DFT results

Formula, Space group, Theory, R(450 nm) [%], R(550 nm) [%], R(633 nm) [%], R(650 nm) [%]
orthorhombic PtSi, Cmcm, DFT (r2SCAN), 49, 45, 44, 44
tetragonal Y3MgRu2, P4/mmm, DFT (r2SCAN), 44, 49, 53, 53
triclinic Ti4TaNb2, P-1, DFT (r2SCAN), 49, 51, 57, 58
monoclinic Ir2Zn5, C2/c, DFT (r2SCAN), 48, 54, 55, 55